DFT results

With HISS, we obtain for LaYO3 (space group P2/c) a calculated minimum direct band gap of 6.248 eV.